[r2SCAN+U] NaCoCrF6 (P-31c, No. 163): site moments (Co) = 2.65 μB, site moments (Cr) = 2.42 μB, site moments (F) = 0.04 μB
[r2SCAN] Y2NiRh4As3 (P-4m2, No. 115): site moments (Ni) = 0.59 μB
[r2SCAN] L12 Ti3Hg: site moments (Ti) = 1.13 μB
[r2SCAN] Mn3Sn (Fm-3m): site moments (Sn) = -0.07 μB
[r2SCAN] NiRhCu2 (P4mm): site moments (Ni) = 0.77 μB, site moments (Rh) = 0.81 μB
[r2SCAN] TiCuAl (Imma, No. 74): site moments (Ti) = 0.97 μB, site moments (Cu) = 0.05 μB
[r2SCAN+rVV10] BaScSb (P4/nmm, No. 129): site moments (Ba) = 0.21 μB, site moments (Sc) = 0.78 μB, site moments (Sb) = -0.04 μB
[r2SCAN+rVV10] C15H15Hf (P63/m, No. 176): site moments (Hf) = 0.34 μB